Calculated properties

Formula & Symmetry & Functional & Result \\
\hline
cubic MgHfPtCu & F-43m, cubic & DFT (r2SCAN) & closest Hf–Pt contact distance 2.77 Å; closest Mg–Cu contact distance 2.77 Å; closest Mg–Pt contact distance 2.77 Å \\
SrMoF6 & P-1 & r2SCAN+U & vibrational free energy at 50 K 49 meV per atom; vibrational free energy at 100 K 46 meV per atom; vibrational free energy at 200 K 32 meV per atom; vibrational free energy at 298 K 8 meV per atom; vibrational free energy at 600 K -104 meV per atom; vibrational free energy at 1000 K -309 meV per atom \\